According to LDA, the Ir-Ag-Cu-Al compound IrAg2CuAl4 (P3m1, #156) has a conventional cell volume (Z = 1) of 121.5 Å³ and a volume per atom of 15.19 Å³.
According to PBE+U, CaMg4La (F-43m) has a conventional cell volume (Z = 4) of 679.0 Å³ and a volume per atom of 28.29 Å³.